First-principles data

tetragonal Sn$_{2}$GeSi [I$\bar{4}$2d] by DFT-HSE06 => calculated least direct gap 0.59 eV, calculated band gap with spin-orbit coupling 0.46 eV, calculated least direct gap with spin-orbit coupling 0.46 eV
orthorhombic YIrGa$_{2}$ intermetallic [Cmcm] by DFT-r2SCAN => states at Fermi level with spin-orbit coupling 0.57 per eV per atom
tetragonal Ru$_{2}$Rh$_{2}$Cu$_{2}$AlGa [P4mm] by PET-OMat-S (machine-learned potential) => elastic constant C44 116.1 GPa, Poisson's ratio (Hill average) 0.330, longitudinal speed of sound in a polycrystal 5.399 km/s, transverse speed of sound in a polycrystal 2.719 km/s, elastic Debye temperature 382.3 K
rhombohedral Na$_{3}$SmBr$_{6}$ (sodium samarium bromide) [R$\bar{3}$], negative charge carriers (e⁻) by r2SCAN with spin–orbit coupling (remark: The electrons are so heavy that they may hop rather than move in bands, which the calculation assumes) => Seebeck coefficient at 600 K (doping 1e+18 per cm³) -787 μV/K, Seebeck coefficient at 600 K (doping 1e+19 per cm³) -589 μV/K, Seebeck coefficient at 600 K (doping 1e+20 per cm³) -390 μV/K, Seebeck coefficient at 600 K (doping 1e+21 per cm³) -189 μV/K
monoclinic YAlTe$_{2}$ (yttrium aluminum telluride) [Pm], at 600 K by r2SCAN+rVV10 => median free path (heat carriers) 10 nm, median speed (heat carriers) 2.3 km/s, median lifetime (heat carriers) 4.5 ps
monoclinic CaCrF$_{5}$ (calcium chromium fluoride) [P2$_{1}$/c] by r2SCAN+U => magnetisation 0.36 T
orthorhombic Ni$_{2}$HfGe (nickel hafnium germanide) [Cmcm] by DFT-r2SCAN => quadrupole coupling size (Hf) 596 MHz, highest NQR line (Hf) 127 MHz, field gradient Vzz (Ge) 3.06 ×10²¹ V/m², field gradient's asymmetry (Ge) 0.42, quadrupole coupling size (Ge) 14.5 MHz, highest NQR line (Ge) 2.38 MHz
4H-SiC, Si vacancy adjacent to vanadium at the Si position by DFT-HSE06 (remark: V_Si–v_Si(+1) can rearrange into a lower defect; V_Si–v_Si can rearrange into a lower defect; another spin is within 0.1 eV) => net spin moment (charge +1) 0 μB